First-principles data

Zr2PdAuGa4 [Amm2] | r2SCAN meta-GGA | volume: 17.2 Å³/atom
MgFeTi4O10 [Amm2] | r2SCAN+U | volume: 11.5 Å³/atom
TlSb2 [P6/mmm] | MACE-MPA-0 (machine-learned potential) | volume: 29.8 Å³/atom
InPS3 [Cmc2_1] | HSE06+D3(BJ) | volume: 19.8 Å³/atom
LiSbF6 [Fm-3m] | WC | volume: 15.5 Å³/atom
Cu2SiTe3 [Imm2] | HSE06 hybrid DFT | volume: 26.3 Å³/atom
ordered SnSe0.2S0.8 [I4/mmm] | r2SCAN+rVV10 | volume: 24.7 Å³/atom
Mg2LaHgP3 [P63/mmc] | r2SCAN+SOC | volume: 24.0 Å³/atom